Calculated properties

Within r2SCAN+rVV10 shifted to the HSE06 gap, I₂La₂NiSi (P3m1) is found to have a long-wavelength index of refraction of 3.51, an optical permittivity ε_opt of 12.3, a n at 589 nm of 3.42, a long-wavelength birefringence of 0.642, a birefringence Δn at 589 nm of 0.225 and a direct optical absorption onset E_onset at 1 μm⁻¹ of 0.84 eV.
Within OFR2, RuPt (P-6m2) is found to have a volume of 14.3 Å3/atom.
Within r2SCAN+rVV10 with HSE06 band edges, Sr₂Si (001) [Pnma]/AsS₂ (100) [P2₁] is found to have a valence band offset ΔEv (positive if lower in AsS₂) of 1.07 eV and a conduction band offset ΔEc (positive if lower in AsS₂) of -0.186 eV.
BaGa2Al2 (P4/nmm) was studied in r2SCAN meta-GGA, where its bulk elastic modulus equals 55 GPa.